## Sm7Mn9O28 in No. 6
r2SCAN+U results
cell volume (Z = 1): 499.8 Å³
volume per atom: 11.36 Å³

## MoSeTe in No. 58
r2SCAN+D3(BJ) results
cell volume (12 atoms): 276.2 Å³

## Ga3AlN3As in No. 6
PET-OMAD-S (machine-learned potential) results
cell volume: 107.9 Å³
number of formula units Z: 1
volume per atom: 13.49 Å³

## Hf6InGaN in No. 156
HISS results
cell volume (Z = 1): 170.5 Å³